crystal & symmetry & case & method & remark & absolute Seebeck coefficient S(T = 900 K) at doping level N = 1e+18 cm⁻³ [μV/K] & absolute Seebeck coefficient S(T = 900 K) at doping level N = 1e+19 cm⁻³ [μV/K] & absolute Seebeck coefficient S(T = 900 K) at doping level N = 1e+20 cm⁻³ [μV/K] & absolute Seebeck coefficient S(T = 900 K) at doping level N = 1e+21 cm⁻³ [μV/K] \\
\hline
SrZnOTe & P6$_3$mc & hole transport & r2SCAN + SOC & - & 578 & 381 & 193 & 70 \\
CsAg3S2 & C2/m & holes & HSE06 + SOC & - & 706 & 511 & 314 & 131 \\
TiSn$_7$O$_{16}$ & Immm & conduction electrons & r2SCAN + SOC & - & -508 & -315 & -157 & -64 \\
SrCdGe & Pnma & electrons & r2SCAN + SOC & The undoped crystal's own electrons and holes change the coefficient by 10 μV/K or more up to 10²⁰ per cm³ at 300 K, up to 10²⁰ at 600 K and up to 10²¹ at 900 K, and the second set's often at heavier doping and lower temperature too. Those values hang on the overlap, and on giving electrons and holes the same relaxation time. r2SCAN can close a real gap. HSE06 gives these bands no gap & -35 & -37 & -51 & -88 \\